Pb4ZnS3Se2 in I4mm | r2SCAN meta-GGA | electron band mass 0.24 m0
RbKS5 in #8 | DFT-LDA | electron band mass 0.90 m0
Na2Ni(CO3)2 in #148 | r2SCAN+U | electron band mass 4.30 m0
PmSmO2Cl2 in #99 | r2SCAN meta-GGA | electron band mass 0.52 m0
Rb2NaInCl6 in #225 | r2SCAN+rVV10 | electron band mass 0.47 m0
As4O2SeS3 in #1 | r2SCAN+D4 | electron band mass 0.34 m0
BaScO(AsO4) in #15 | r2SCAN meta-GGA | electron band mass 0.56 m0
MgMo3S4 in #2 | r2SCAN meta-GGA | electron band mass 0.93 m0
ZnHfO3 in #161 | r2SCAN meta-GGA | electron band mass 0.41 m0
CdSb2 in #33 | DFT (PBEsol) | electron band mass 0.11 m0
Cs2SnCl4I2 in #139 | r2SCAN meta-GGA | electron band mass 0.44 m0
Sr3AgBiO6 in #167 | r2SCAN meta-GGA | electron band mass 0.45 m0
Na2Ga2SiS6 in #43 | r2SCAN meta-GGA | electron band mass 0.39 m0
Co2MnPaO6 in #1 | r2SCAN+U | electron band mass 5.00 m0
C7H9NO2S in #1, (100) biaxial strain, ε = +0.75% | rVV10 (remark: doubtful: the cell isn't fully relaxed) | electron band mass 2.38 m0
Na3Sr3TcO8 in #166 | r2SCAN meta-GGA | electron band mass 3.40 m0
Co2ZrGe4O12 in #125 | r2SCAN+U | electron band mass 0.50 m0
ZnAsS3 in #12 | optB86b-vdW | electron band mass 0.23 m0
BiMnVO5 in #2 | r2SCAN+U | electron band mass 4.20 m0
Mg4SeSTe2 in I-4 | DFT-LDA | electron band mass 0.19 m0
ordered MgS0.2Se0.8 in #71 | HSE06 hybrid DFT (remark: doubtful) | electron band mass 0.29 m0
Bi2Sb2SSeTe4 in #8 | mTASK | electron band mass 0.18 m0
InTaF6 in #225 | r2SCAN meta-GGA | electron band mass 11.00 m0
ordered Cd0.8Zn0.2S in #160, biaxially strained by +2.4% in the (0001) plane, cell otherwise fixed | DFT (PBEsol) | electron band mass 0.11 m0